| Crystal | Symmetry | Case | Method | Remark | Coefficient of the T-linear term in the electronic heat capacity [mJ/(mol K²)] | lab value |
|---|---|---|---|---|---|---|
| (110) tetragonal CoCu3Al4 surface | P4/mmm | 6.2 Å film | PBEsol+DMFT | - | 13.472 | - |
| trigonal SnMoS3Te | P3m1 | - | PBEsol+DMFT | - | 3.108 | - |
| MnNi5Ga6 | Immm | - | PBEsol+DMFT | not the ground state | 42.07 | - |
| hexagonal Co3Ni | P63/mmc | -2.4% uniaxial strain along [1-100] | PBEsol+DMFT | - | 80.48 | - |
| trigonal TiSnS2Se2 | P-3m1 | at 6 GPa | PBEsol+DMFT | - | 1.716 | - |
| rhombohedral VS2 | R-3m | - | PBEsol+DMFT | - | 7.386 | - |
| tetragonal Ti2FeIrCo2Al2 | P-4m2 | - | PBEsol+DMFT | - | 24.416 | - |
| cubic NbO | Pm-3m | +1% biaxial strain in the (110) plane | PBEsol+DMFT | - | 2.742 | unstrained NbO (ordered defect NaCl, Pm-3m): Sommerfeld coefficient = 2.48 mJ/(mol K²) |
| Ru2NiPt8Au | Pmm2 | 1 + 1 superlattice | PBEsol+DMFT | - | 60.92 | - |
| hexagonal TiVIr6 | P-6m2 | - | PBEsol+DMFT | - | 10.992 | - |
| tetragonal PdPtNi2 | P4/mmm | - | PBEsol+DMFT | - | 38.948 | - |
| tetragonal ordered Ta0.5Nb1.5Se | P4mm | - | PBEsol+DMFT | - | 4.719 | - |
| monoclinic Pd3Au2Ga2 | C2/m | - | PBEsol+DMFT | - | 5.229 | - |
| orthorhombic TiPdGe | Pnma | - | PBEsol+DMFT | - | 0.732 | - |
| CoPt2Ni | P4/mmm | - | PBEsol+DMFT | - | 59.88 | - |
| (001) monoclinic Fe3Si4 surface | C2/m | 4.4 Å film | PBEsol+DMFT | - | 65.247 | - |
| monoclinic HfTiVSe6 | Cm | +3% uniaxial strain along [010] | PBEsol+DMFT | - | 49.356 | - |
| ScIrCoB2 | I-4m2 | - | PBEsol+DMFT | - | 5.305 | - |
| monoclinic Sc2CoGaGe | C2/m | on the lattice of Sc2CoSiGe | PBEsol+DMFT | - | 9.195 | - |
| rhombohedral Zr2V2C3N | R-3m | - | PBEsol+DMFT | - | 7.816 | - |
| orthorhombic Fe3Al2B2 | Cmmm | - | PBEsol+DMFT | - | 32.900 | - |
| orthorhombic TiAgGa | Amm2 | on the lattice of ScAgGa | PBEsol+DMFT | - | 9.144 | - |
| (010) orthorhombic CoSe2 surface | Pnnm | 11.4 Å film | PBEsol+DMFT | - | 4.485 | - |
| Ni2CuSn4 | R-3m | - | PBEsol+DMFT | - | 6.300 | - |
| (001) monoclinic Nb2O2F3 surface | C2/c | 8.1 Å film | PBEsol+DMFT | - | 22.435 | - |
| orthorhombic NbWCN | Pmn21 | - | PBEsol+DMFT | - | 1.228 | - |
| tetragonal WFeIr2 | P4/mmm | - | PBEsol+DMFT | - | 7.328 | - |
| orthorhombic CaNi2P4 | Fddd | - | PBEsol+DMFT | - | 6.608 | - |
| (001) orthorhombic TiNiAs surface | Pnma | 10.6 Å film | PBEsol+DMFT | - | 9.876 | - |
| tetragonal Pd5Cu2Sb | I4/mmm | - | PBEsol+DMFT | - | 8.688 | - |
| tetragonal Ti2Fe2RhPdAl2 | P-4m2 | - | PBEsol+DMFT | - | 14.272 | - |
| monoclinic Co2Pt2Ni3 | C2/m | - | PBEsol+DMFT | - | 108.43 | - |